{"formula": "Sc₂Co₃Ga intermetallic", "sg": "R3̄m, #166", "xc": "r2SCAN meta-GGA", "cell volume (hexagonal axes) [Å³]": 249.4, "number of atoms in the cell": 18, "volume per atom [Å³]": 13.86}